{"formula": "Y3Au3Sb4", "sg": "I-43d", "xc": "r²SCAN", "remark": "signs depend on the cell's orientation", "r41^el [pm/V]": -1.14}
{"formula": "tetragonal RhNbO₄", "sg": "I4₁md", "xc": "r²SCAN", "remark": "signs depend on the cell's orientation", "r51^el [pm/V]": 2.17, "r33^el [pm/V]": 1.06, "r13^el [pm/V]": 2.23}
{"formula": "orthorhombic PrBS₃", "sg": "Pna2₁", "xc": "r²SCAN", "remark": "signs depend on the cell's orientation", "r42^el [pm/V]": -2.24, "r23^el [pm/V]": -2.21, "r33^el [pm/V]": 1.97, "r51^el [pm/V]": 0.35, "r13^el [pm/V]": 0.38}
{"formula": "tetragonal AgGeBO₄", "sg": "I4̄", "xc": "r²SCAN", "remark": "signs depend on the cell's orientation", "r13^el [pm/V]": -0.81, "r51^el [pm/V]": -0.84, "r63^el [pm/V]": 0.30, "r41^el [pm/V]": 0.31}
{"formula": "monoclinic ordered Mg₀.₅Zn₀.₅Se", "sg": "Cm", "xc": "r²SCAN and r²SCAN+rVV10", "remark": "signs depend on the cell's orientation", "r11^el [pm/V]": -1.56, "r23^el [pm/V]": 1.26, "r42^el [pm/V]": 1.29, "r31^el [pm/V]": 0.91, "r53^el [pm/V]": 0.89, "r21^el [pm/V]": 0.68}
{"formula": "benitoite-type KMgP₃O₉", "xc": "r²SCAN", "remark": "signs depend on the cell's orientation", "r22^el [pm/V]": 0.17}
{"formula": "monoclinic SrZrGe₂O₇", "sg": "C2", "xc": "r²SCAN", "remark": "signs depend on the cell's orientation", "r43^el [pm/V]": -0.36, "r32^el [pm/V]": -0.37, "r41^el [pm/V]": 0.36, "r52^el [pm/V]": 0.36, "r61^el [pm/V]": 0.17, "r63^el [pm/V]": 0.36}
{"formula": "8H-ZnS", "sg": "P63mc", "xc": "r²SCAN", "remark": "signs depend on the cell's orientation", "r33^el [pm/V]": -1.56, "r13^el [pm/V]": 0.73, "r51^el [pm/V]": 0.73}
{"formula": "cubic ordered ZnTe₀.₂₅Se₀.₇₅", "sg": "P4̄3m", "xc": "r²SCAN and r²SCAN+rVV10", "remark": "signs depend on the cell's orientation", "r41^el [pm/V]": 2.36}
{"formula": "orthorhombic BaNb₂O₆", "sg": "C222₁", "xc": "r²SCAN", "remark": "signs depend on the cell's orientation", "r63^el [pm/V]": -0.14, "r52^el [pm/V]": -0.16, "r41^el [pm/V]": -0.15}
{"formula": "orthorhombic IOF₃", "sg": "P2₁2₁2₁", "xc": "r²SCAN and r²SCAN+rVV10", "remark": "signs depend on the cell's orientation", "r63^el [pm/V]": -0.16, "r52^el [pm/V]": -0.15, "r41^el [pm/V]": -0.16}
{"formula": "orthorhombic CdGaON", "sg": "Pca2₁", "xc": "r²SCAN", "remark": "signs depend on the cell's orientation", "r33^el [pm/V]": 3.82, "r13^el [pm/V]": 0.29, "r42^el [pm/V]": 1.12, "r51^el [pm/V]": 0.29, "r23^el [pm/V]": 1.13}